Simulation summary

MnAgZnIn (space group #99); hybrid DFT (HSE06) (remark: doubtful: it relaxed to a cell whose proportions differ from the given one's by over 8%); unit-cell volume: 71.54 Å³; number of formula units Z: 1
Sc6InSnC2 (space group #225); DFT-PBE; conventional cell volume: 750.8 Å³; number of atoms in the cell: 40
Nb2Si (space group #189); DFT (r2SCAN); cell volume: 148.1 Å³; number of formula units Z: 3; volume per atom: 16.46 Å³
Ga2Al3PAs4 (space group #44); DFT-PBEsol; cell volume (20 atoms): 445.2 Å³